Simulation summary

Compound  Symmetry  Case  Theory  Result  experiment
cubic Ba2CaBiO6  Fm-3m  -  DFT-r2SCAN  magnetic moment per atom 0.10 μ_B/atom  -
NaTaO2  P63/mmc  -  r²SCAN+rVV10  calculated density 9.15 g/cc; energy relative to competing phases -1 meV/atom; cohesive energy per atom 6.26 eV per atom  -
fluorite TiO2  Fm-3m  -  AM05  calculated energy band gap 1.14 eV  TiO2 (phase not stated): band gap = 3.0 eV (298 K)
orthorhombic BeB2C2  Pmmn  compare: mixture  DFT (LDA)  calculated LDA band gap 0.05 eV  -
cubic CsAu  Pm-3m  under 4.5 GPa pressure  DFT-PBEsol  length of lattice vector a 3.906 Å; calculated density 9.195 g/cc; average nearest-neighbor distance 3.382 Å; shortest Cs–X distance (X in the first shell) 3.382 Å; maximum first-shell bond length around cesium 3.382 Å; volumetric strain -16.64 %  CsAu (CsCl type, Pm-3m) at ambient pressure: a = 4.262 Å; CsAu (CsCl type, Pm-3m) at ambient pressure: density = 7.065 g/cm³
cubic Cs2TlIrBr6  Fm-3m  -  DFT-r2SCAN  volume 35.4 A^3/atom  -
orthorhombic NaBiSnS4  Pnma  -  DFT-r2SCAN  volume 24.0 A^3/atom  -
cubic CsK2As  Fm-3m  -  DFT-r2SCAN  enthalpy of formation -0.45 eV per atom  -